Simulation summary

Crystal	Space group	Case	Functional	Remark	Result
rhombohedral Cs4 Eu1 F12 Mg3	R$\bar{3}$m, #166	-	r2SCAN	-	field gradient Vzz (Eu) 2.85 ×10²¹ V/m²; field gradient's asymmetry (Eu) 0.00; quadrupole coupling size (Eu) 62.1 MHz; highest NQR line (Eu) 18.6 MHz
monoclinic F1 O11 V6	C2, #5	-	r2SCAN+U	-	nearest neighbours (V–O) 1.73 Å; nearest neighbours (V–F) 2.10 Å
trigonal Ba1 Ca2 Sb2	P$\bar{3}$m1, #164	evaluated at temperature T = 300 K	r2SCAN+rVV10	-	lattice thermal conductivity (a) 3.3 W/(m K); lattice thermal conductivity (b) 3.3 W/(m K); lattice thermal conductivity (c) 3.6 W/(m K)
Ti5Pd4In	Pmmm	-	r2SCAN	-	states at the Fermi level per eV per atom of its element (Ti 3d) 1.07; states at the Fermi level per eV per atom of its element (Pd 4d) 0.28; states at the Fermi level per eV per atom of its element (In 5s) 0.066; states at the Fermi level per eV per atom of its element (In 5p) 0.19
trigonal Cl6 Cr1 Tl1 V1	P$\bar{3}$1c, #163	-	r2SCAN + spin-orbit coupling	-	orbital moments (spins along c, V) -0.026 μB; orbital moments (spins along [1 −1 0], V) -0.026 μB
ScZr3Sb2	I4mm	-	r2SCAN	-	rms displacement along one axis at 298 K (Sc) 0.088 Å; rms displacement along one axis at 298 K (Zr) 0.091 Å; rms displacement along one axis at 298 K (Sb) 0.078 Å
tetragonal Au2 Ga2 Y1	P4/nmm, #129	(1 0 0) surface plane, 6.4-Å-thick slab	HISS	-	density of states within about 0.2 eV of the Fermi level 0.497 states/eV per atom
In8SnPb	C2/m	-1.6% biaxial strain in the (010) plane	PBEsol	-	density of states within about 0.2 eV of the Fermi level 0.448 states/eV per atom; mean in-plane stress, positive in tension -0.778 GPa
orthorhombic Hf1 Rh1 Si2	Pmn2$_1$, #31	lattice fixed to that of HfNiSi$_2$	PBEsol	-	density of states within about 0.2 eV of the Fermi level 0.357 states/eV per atom
monoclinic Ga2 Li2 S3 Se1	C2, #5	+4.5% [001]/[010] shear strain	HSE06	-	calculated smallest direct gap 3.903 eV
monoclinic Al1 As2 Ga5 P4	Cm, #8	-	LDA	doubtful: it includes the strain energy of another functional's geometry	energy of formation -0.39 eV/atom
Ba2CuAgAu6	C2/m	-	r2SCAN	-	volume 24.5 Å³/atom
NaTbP2S6	P-1	-	r2SCAN	-	mean phonon frequency (Na) 112 cm-1; mean phonon frequency (Tb) 99 cm-1; mean phonon frequency (P) 418 cm-1; mean phonon frequency (S) 243 cm-1
orthorhombic F3 Gd1	Pnma, #62	-	r2SCAN	-	mean Bader basin volume (Gd) 13.4 Å³; mean Bader basin volume (F) 12.3 Å³
C9H9NO2	P-1	+2.4% biaxial strain in the (001) plane	r2SCAN+D3(BJ)	doubtful	mean electron mass 1.55 m_e
orthorhombic Al1 B4 Mo3	Pmmm, #47	-	r2SCAN	-	volume 10.2 Å³/atom